FeGa (space group Cmcm, orthorhombic)
functional: PBEsol+SOC
remark: not the ground state
total spin moment: 1.91 μB/formula unit

Fe2Pd8Sb (space group C2/m, monoclinic)
functional: DFT (PBEsol)
total spin moment: 7.74 μB/formula unit

Ca3LuCu (space group Cmcm, orthorhombic)
functional: r2SCAN meta-GGA
total spin moment: 0.00 μB/formula unit

AgBaO3 (space group Pm-3m, cubic)
functional: r2SCAN meta-GGA
total spin moment: 0.00 μB/formula unit

V2MoGe6 (space group C222, orthorhombic)
functional: r2SCAN meta-GGA
total spin moment: 0.00 μB/formula unit

CsNi3In5 (space group P6/mmm, hexagonal)
functional: r²SCAN+rVV10
total spin moment: 0.00 μB/formula unit

NbFe2Rh3 (space group Cmmm, orthorhombic)
functional: r2SCAN meta-GGA
remark: the magnetic order is undecided
total spin moment: 5.41 μB/formula unit

VFe2Pd6 (space group Fmmm, orthorhombic)
functional: BEEF-vdW
remark: doubtful
total spin moment: 5.32 μB/formula unit

PtNi3 (space group Cmmm, orthorhombic)
functional: LDA (VWN)
remark: doubtful
total spin moment: 2.18 μB/formula unit

CuCo2InTe4 (space group I-42m, tetragonal)
functional: r²SCAN+rVV10
total spin moment: 0.00 μB/formula unit

Fe3S4 (space group R-3m)
functional: r²SCAN+rVV10
remark: another spin order may be lower
total spin moment: 6.15 μB/formula unit

Ni8PdPt3Ir4O32 (space group Pmm2)
functional: r2SCAN meta-GGA
remark: the magnetic order is undecided
total spin moment: 8.88 μB/formula unit

Sr7Al2Se9 (space group P312)
functional: r²SCAN+rVV10
total spin moment: 0.00 μB/formula unit

BaMn3Sn6 (space group Cmcm, orthorhombic)
functional: DFT (PBE)
remark: another spin order may be lower
total spin moment: 2.39 μB/formula unit

Ca3La2N4 (space group C2/m, monoclinic)
functional: r2SCAN meta-GGA
total spin moment: 0.00 μB/formula unit

Sr2FeNbO6 (space group P21/c)
functional: HSE06 hybrid DFT
remark: not the ground state
total spin moment: 5.0 μB/formula unit

CdV2O4 (space group Cmcm, orthorhombic)
functional: DFT (PBEsol)
remark: not the ground state; doubtful
total spin moment: 0.96 μB/formula unit

Eu4STe3 (space group C2/m, monoclinic)
functional: r2SCAN meta-GGA
remark: another spin order may be lower
total spin moment: 28.0 μB/formula unit

VWO4 (space group P2/c)
functional: r²SCAN+U
total spin moment: 0.00 μB/formula unit

Co7Au2 (space group P-31m, trigonal)
functional: HSE06 hybrid DFT
remark: another spin order may be lower
total spin moment: 13.95 μB/formula unit

AgGaAl (space group F-43m, cubic)
functional: r2SCAN meta-GGA
total spin moment: 0.00 μB/formula unit

CaMn2F6 (space group C2/c, monoclinic)
functional: r²SCAN+U
total spin moment: 0.00 μB/formula unit

Co3AsP (space group Fd-3m, cubic)
functional: r²SCAN+rVV10
total spin moment: 0.00 μB/formula unit

CrSiP2 (space group C2)
functional: r2SCAN meta-GGA
total spin moment: 0.00 μB/formula unit